Computed values

Within r2SCAN+U, F3O5V3 (Cc, monoclinic) is found to have a stiffness coefficient c11 of 138 GPa, a stiffness coefficient c12 of 32.8 GPa, a stiffness coefficient c13 of 28.9 GPa, a stiffness coefficient c22 of 110 GPa, a stiffness coefficient c23 of 23.4 GPa and a stiffness coefficient c33 of 151 GPa.
Within r2SCAN+U, NiP4O11 (nickel ultraphosphate) (P-1, triclinic) is found to have a stiffness coefficient c24 of 2.4 GPa, a stiffness coefficient c25 of 4.2 GPa, a stiffness coefficient c26 of -2.5 GPa, a stiffness coefficient c34 of 8.0 GPa, a stiffness coefficient c35 of 9.2 GPa and a stiffness coefficient c36 of -2.1 GPa.
Within r²SCAN, CaLaAuGe (F-43m) is found to have a stiffness coefficient c11 of 111 GPa, a stiffness coefficient c12 of 37.9 GPa and a stiffness coefficient c44 of 24.1 GPa.
Within r²SCAN, Eu2W3O12 (europium(III) tungstate) (C2/c, monoclinic) is found to have a stiffness coefficient c11 of 135 GPa, a stiffness coefficient c12 of 30.5 GPa, a stiffness coefficient c13 of 51.1 GPa, a stiffness coefficient c22 of 116 GPa, a stiffness coefficient c23 of 52.2 GPa and a stiffness coefficient c33 of 126 GPa.
Within r²SCAN, Se8Ti5 (C2/m, monoclinic) is found to have a stiffness coefficient c46 of -6.6 GPa.
InPd8Sb2 (C2/m, monoclinic) was studied in r²SCAN, where its stiffness coefficient c11 equals 165 GPa, its stiffness coefficient c12 equals 117 GPa, its stiffness coefficient c13 equals 106 GPa, its stiffness coefficient c22 equals 179 GPa, its stiffness coefficient c23 equals 133 GPa and its stiffness coefficient c33 equals 220 GPa.
Within r²SCAN, Ti4Sn(PO4)6 (R-3) is found to have a stiffness coefficient c11 of 124 GPa, a stiffness coefficient c12 of 5.7 GPa, a stiffness coefficient c13 of 60.3 GPa, a stiffness coefficient c33 of 179 GPa, a stiffness coefficient c44 of 65.2 GPa and a stiffness coefficient c14 of -10.3 GPa.
Within r²SCAN, BaPt2Sb2 (C2/m, monoclinic) is found to have a stiffness coefficient c44 of 17.0 GPa, a stiffness coefficient c55 of 34.9 GPa, a stiffness coefficient c66 of 22.1 GPa, a stiffness coefficient c15 of -2.9 GPa, a stiffness coefficient c25 of 9.2 GPa and a stiffness coefficient c35 of 0.6 GPa.
MgBe2As2 (P-3m1) was studied in r²SCAN, where its stiffness coefficient c11 equals 180 GPa, its stiffness coefficient c12 equals 40.7 GPa, its stiffness coefficient c13 equals 32.9 GPa, its stiffness coefficient c33 equals 166 GPa, its stiffness coefficient c44 equals 34.4 GPa and its stiffness coefficient c14 equals 2.0 GPa.
Within r²SCAN, Co3Mn (Immm, orthorhombic) is found to have a stiffness coefficient c11 of 277 GPa, a stiffness coefficient c12 of 128 GPa, a stiffness coefficient c13 of 132 GPa, a stiffness coefficient c22 of 359 GPa, a stiffness coefficient c23 of 55.1 GPa and a stiffness coefficient c33 of 360 GPa.
MnZn5 (Cm, monoclinic) was studied in r²SCAN, where its stiffness coefficient c44 equals 40.9 GPa, its stiffness coefficient c55 equals 44.7 GPa, its stiffness coefficient c66 equals 38.3 GPa, its stiffness coefficient c15 equals -1.9 GPa, its stiffness coefficient c25 equals 2.7 GPa and its stiffness coefficient c35 equals 0.4 GPa.
Within r²SCAN, YIr2Ga5 (Immm) is found to have a stiffness coefficient c44 of 36.5 GPa, a stiffness coefficient c55 of 43.3 GPa and a stiffness coefficient c66 of 46.5 GPa.
Within r²SCAN, ordered CaZr0.5Ti0.5GeO5 (P-1, triclinic) is found to have a stiffness coefficient c44 of 71.1 GPa, a stiffness coefficient c55 of 75.9 GPa, a stiffness coefficient c66 of 66.0 GPa, a stiffness coefficient c14 of -5.6 GPa, a stiffness coefficient c15 of 33.6 GPa and a stiffness coefficient c16 of -37.3 GPa.
Sr3WN4 (Pmn21) was studied in r²SCAN, where its stiffness coefficient c44 equals 38.7 GPa, its stiffness coefficient c55 equals 41.5 GPa and its stiffness coefficient c66 equals 3.9 GPa.
Within r2SCAN+rVV10, P4Sr (P2_1/c, monoclinic) is found to have a stiffness coefficient c11 of 82.8 GPa, a stiffness coefficient c12 of 38.8 GPa, a stiffness coefficient c13 of 40.3 GPa, a stiffness coefficient c22 of 58.4 GPa, a stiffness coefficient c23 of 38.0 GPa and a stiffness coefficient c33 of 82.8 GPa.
CaYCuTe2S (Cmcm) was studied in r²SCAN, where its stiffness coefficient c11 equals 101 GPa, its stiffness coefficient c12 equals 30.1 GPa, its stiffness coefficient c13 equals 26.2 GPa, its stiffness coefficient c22 equals 89.2 GPa, its stiffness coefficient c23 equals 33.8 GPa and its stiffness coefficient c33 equals 102 GPa.
KAgF3 (potassium trifluoroargentate(II)) (Pnma, orthorhombic) was studied in r²SCAN, where its stiffness coefficient c11 equals 55.8 GPa, its stiffness coefficient c12 equals 35.9 GPa, its stiffness coefficient c13 equals 41.1 GPa, its stiffness coefficient c22 equals 96.5 GPa, its stiffness coefficient c23 equals 41.9 GPa and its stiffness coefficient c33 equals 57.9 GPa.
HfO4Zn2 (C2/m, monoclinic) was studied in r²SCAN, where its stiffness coefficient c11 equals 149 GPa, its stiffness coefficient c12 equals 75.8 GPa, its stiffness coefficient c13 equals 119 GPa, its stiffness coefficient c22 equals 296 GPa, its stiffness coefficient c23 equals 111 GPa and its stiffness coefficient c33 equals 201 GPa.
Within r2SCAN+U, FeMn3O16P4 (Pm, monoclinic) is found to have a stiffness coefficient c46 of 2.2 GPa.
La4Ga3Ge (Pmm2) was studied in r²SCAN, where its stiffness coefficient c11 equals 98.0 GPa, its stiffness coefficient c12 equals 30.1 GPa, its stiffness coefficient c13 equals 26.5 GPa, its stiffness coefficient c22 equals 95.8 GPa, its stiffness coefficient c23 equals 37.0 GPa and its stiffness coefficient c33 equals 95.1 GPa.
Within r²SCAN, CuRu5Si4 (P4/mmm, tetragonal) is found to have a stiffness coefficient c11 of 461 GPa, a stiffness coefficient c12 of 159 GPa, a stiffness coefficient c13 of 165 GPa, a stiffness coefficient c33 of 409 GPa, a stiffness coefficient c44 of 74.6 GPa and a stiffness coefficient c66 of 97.2 GPa.
YbNiIn2 (Cmcm) was studied in r²SCAN, where its stiffness coefficient c11 equals 111 GPa, its stiffness coefficient c12 equals 55.3 GPa, its stiffness coefficient c13 equals 70.0 GPa, its stiffness coefficient c22 equals 95.3 GPa, its stiffness coefficient c23 equals 51.1 GPa and its stiffness coefficient c33 equals 111 GPa.
Within r2SCAN+rVV10, C9H4Cl3IO (P-1) is found to have a stiffness coefficient c24 of -2.2 GPa, a stiffness coefficient c25 of -3.0 GPa, a stiffness coefficient c26 of 3.7 GPa, a stiffness coefficient c34 of 0.5 GPa, a stiffness coefficient c35 of 2.1 GPa and a stiffness coefficient c36 of 1.4 GPa.
Cu6GeZn2 (P-1, triclinic) was studied in r²SCAN, where its stiffness coefficient c11 equals 217 GPa, its stiffness coefficient c12 equals 119 GPa, its stiffness coefficient c13 equals 90.7 GPa, its stiffness coefficient c22 equals 212 GPa, its stiffness coefficient c23 equals 87.6 GPa and its stiffness coefficient c33 equals 232 GPa.
Within r2SCAN+U, Ca2MnNbO6 (P2_1/c, monoclinic) is found to have a stiffness coefficient c44 of 105 GPa, a stiffness coefficient c55 of 93.4 GPa, a stiffness coefficient c66 of -92.8 GPa, a stiffness coefficient c15 of -9.9 GPa, a stiffness coefficient c25 of 4.4 GPa and a stiffness coefficient c35 of -9.8 GPa.
C18H24CdN10O6 (P-1, triclinic) was studied in r2SCAN+rVV10, where its stiffness coefficient c44 equals 6.8 GPa, its stiffness coefficient c55 equals 6.8 GPa, its stiffness coefficient c66 equals 9.0 GPa, its stiffness coefficient c14 equals 1.5 GPa, its stiffness coefficient c15 equals 0.1 GPa and its stiffness coefficient c16 equals 2.6 GPa.
RbAg3Te2 (C2/m) was studied in r2SCAN+rVV10 (remark: elastically unstable), where its stiffness coefficient c11 equals 60.6 GPa, its stiffness coefficient c12 equals 14.4 GPa, its stiffness coefficient c13 equals 23.1 GPa, its stiffness coefficient c22 equals 61.6 GPa, its stiffness coefficient c23 equals 21.8 GPa and its stiffness coefficient c33 equals 40.4 GPa.
Within r2SCAN+rVV10, AgAs2AuBa2 (P-6m2, hexagonal) is found to have a stiffness coefficient c11 of 125 GPa, a stiffness coefficient c12 of 43.9 GPa, a stiffness coefficient c13 of 29.5 GPa, a stiffness coefficient c33 of 77.9 GPa and a stiffness coefficient c44 of 31.3 GPa.
Ac3Cs4LaS8 (R-3m, rhombohedral) was studied in r2SCAN+rVV10, where its stiffness coefficient c11 equals 72.9 GPa, its stiffness coefficient c12 equals 23.6 GPa, its stiffness coefficient c13 equals 24.6 GPa, its stiffness coefficient c33 equals 62.6 GPa, its stiffness coefficient c44 equals 21.0 GPa and its stiffness coefficient c14 equals -8.3 GPa.
Within r²SCAN, ordered CuGeAs0.5P1.5 (C2, monoclinic) is found to have a stiffness coefficient c46 of -11.4 GPa.
Within r²SCAN, La2CuScS5 (Pnma) is found to have a stiffness coefficient c44 of 47.3 GPa, a stiffness coefficient c55 of 28.1 GPa and a stiffness coefficient c66 of 44.5 GPa.
Within r²SCAN, NiY8Zn2 (C2/m, monoclinic) is found to have a stiffness coefficient c11 of 78.6 GPa, a stiffness coefficient c12 of 36.7 GPa, a stiffness coefficient c13 of 40.6 GPa, a stiffness coefficient c22 of 83.1 GPa, a stiffness coefficient c23 of 34.8 GPa and a stiffness coefficient c33 of 79.9 GPa.